Simulation summary

CaO2 in C2/c, electrons / HSE06 with spin–orbit coupling / Seebeck coefficient α for a doping density of 1e+18/cm³ at 900 K -846 μV/K / Seebeck coefficient α for a doping density of 1e+19/cm³ at 900 K -647 μV/K / Seebeck coefficient α for a doping density of 1e+20/cm³ at 900 K -449 μV/K / Seebeck coefficient α for a doping density of 1e+21/cm³ at 900 K -249 μV/K
VNiP in Pnma, dilute limit of Cr doping / DFT-r2SCAN (remark: it replaces V) / dissolution enthalpy under solute-saturated conditions 0.08 eV / volume change 0.6 Å³ per solute atom / μ_solute 2.8 Bohr magnetons
Zn3Pt6CoNi2 in C2/m / DFT-HSE06 / calculated Eg 0.0 eV
Mn3O2F4 in P21/c / r2SCAN+U / DOS(EF) 0.048 per eV per atom